Calculated properties

r2SCAN + SOC run on Rh5CoY6 (space group Cmmm, #65) finished: orbital magnetic moment of cobalt with spins along the b axis = 0.052 μB, Co orbital moment for magnetization along the a axis = 0.052 μB
r2SCAN + SOC run on CoFeHfSc (space group F-43m, #216) finished: m_orb(Fe) for M ∥ c = 0.019 μB, m_orb(Co) for M ∥ c = 0.048 μB, Co orbital moment for magnetization along the a axis = 0.043 μB
r2SCAN + SOC run on AuPd2Fe2 (space group C2/m, #12) finished: orbital magnetic moment of gold with spins along the b axis = 0.037 μB
r2SCAN + SOC run on Ir3Mn (space group Pmmn, #59) finished: Mn orbital moment for magnetization along the a axis = 0.088 μB, m_orb(Mn) for M ∥ c = 0.080 μB
r2SCAN + SOC run on MnIn(BO3)2 (space group P-1) finished: orbital moment μL of Mn for spins parallel to [1 −0.96 −0.47] = -0.025 μB
r2SCAN + SOC run on NiCo2Y3 (space group P4/mmm, #123) finished: m_orb(Co) for M ∥ c = 0.050 μB, m_orb(Ni) for M ∥ c = 0.003 μB, Co orbital moment for magnetization along the a axis = 0.052 μB, Ni orbital moment for magnetization along the a axis = 0.015 μB
r2SCAN + SOC run on InRh2CoB (space group P4/mmm, #123) finished: orbital magnetic moment of cobalt with spins along the b axis = 0.027 μB, orbital magnetic moment of rhodium with spins along the b axis = -0.003 μB
r2SCAN + SOC run on Co5TiSc2Si2 (space group P4/mbm, #127) finished: m_orb(Ti) for M ∥ c = -0.009 μB, Ti orbital moment for magnetization along the a axis = -0.008 μB